First-principles data

[revPBE] FeH6Sn2 (Fm-3m): volume of the conventional unit cell = 386.8 Å³, number of formula units Z = 4
[PBEsol] Fe3V (Fmmm) (remark: doubtful): cell volume V = 181.1 Å³, number of atoms in the cell = 16, volume per atom = 11.32 Å³
[HSE06] TiCu2Al (Fm-3m): unit cell volume (Z = 4) = 216.5 Å³, volume per atom = 13.53 Å³
[r2SCAN] CuPPtSe2 (Cmc2_1): unit-cell volume (Z = 4) = 370.4 Å³
[r2SCAN] NiTc3 (P6_3/mmc): unit-cell volume = 105.4 Å³, number of atoms in the cell = 8
[PBEsol] As2Fe (I4/mcm): conventional cell volume (Z = 4) = 168.1 Å³
[vdW-DF-cx] C2SiTi (P-4m2): conventional cell volume = 94.72 Å³, number of formula units Z = 2, volume per atom = 11.84 Å³
[r2SCAN] Ge3Pt5Sr4 (R3): volume of the conventional unit cell (hexagonal axes) = 888.1 Å³, number of atoms in the cell = 36
[r2SCAN] CoEuFeP2 (I-4m2): unit cell volume (10 atoms) = 154.4 Å³
[r2SCAN] F7Sc2Tl (Cmmm): conventional cell volume (Z = 2) = 286.8 Å³
[LDA] MoTi (Cmmm): volume of the conventional unit cell (Z = 2) = 59.84 Å³
[r2SCAN] Re2OsAl4Si2 (P4/mmm): cell volume V = 245.0 Å³, number of formula units Z = 2
[LDA] SbTl (Pm-3m): cell volume V (Z = 1) = 53.38 Å³
[TPSS] LuCoH6 (R-3m) (remark: doubtful: the cell may not be fully relaxed): unit cell volume (hexagonal axes) = 153.9 Å³, number of atoms in the cell = 24
[SG4] AlCu (Cmcm): unit cell volume = 106.8 Å³, number of atoms in the cell = 8
[HSE06] AlInS3 (P6_3mc): unit-cell volume (Z = 2) = 230.5 Å³, volume per atom = 23.05 Å³
[r2SCAN] AsLaS (P4/nmm): unit-cell volume (Z = 2) = 142.6 Å³
[PET-MAD-S 1.6 (machine-learned potential)] AgBaGaGe2 (I-4m2): conventional cell volume = 227.8 Å³, number of formula units Z = 2
[optB88-vdW] SrClBr (P21/m): unit cell volume (6 atoms) = 194.5 Å³
[HSE06+D3(BJ)] GaNaSTe (P-3m1): volume of the conventional unit cell (Z = 2) = 197.0 Å³
[PBEsol] Cd4MgS5 (I-4m2): unit cell volume = 486.5 Å³, number of atoms in the cell = 20
[r2SCAN] Ac2CoO6V (C2/m): volume of the unit cell = 249.0 Å³, number of atoms in the cell = 20
[PBE+D3(BJ)] NbS2Se2W (Cm): volume of the unit cell (Z = 2) = 227.8 Å³
[rev-vdW-DF2] S3Se (Cmc2_1): conventional cell volume (16 atoms) = 347.4 Å³
[r2SCAN] KIn2 (Imma): unit cell volume (Z = 4) = 383.1 Å³
[PBE+U] CaFe3O12Ru4 (Im-3): conventional cell volume (Z = 2) = 435.6 Å³, volume per atom = 10.89 Å³
[rev-vdW-DF2] La4SnSe3 (I4/mmm): unit cell volume = 485.3 Å³, number of atoms in the cell = 16, volume per atom = 30.33 Å³
[SevenNet-l3i5 (machine-learned potential)] Hg4MgSeTe5Zn (Cm): cell volume V = 820.7 Å³, number of atoms in the cell = 24
[PBEsol] B1 BrNa: volume of the conventional unit cell = 207.0 Å³, number of atoms in the cell = 8
[PBEsol] hexagonal Si2Ta: volume of the unit cell = 128.6 Å³, number of atoms in the cell = 9
[PBEsol] AlHgInTe4 (C2): volume of the unit cell (14 atoms) = 458.2 Å³
[r2SCAN+rVV10] Cl6H2Pt (C2/c): cell volume V (36 atoms) = 780.5 Å³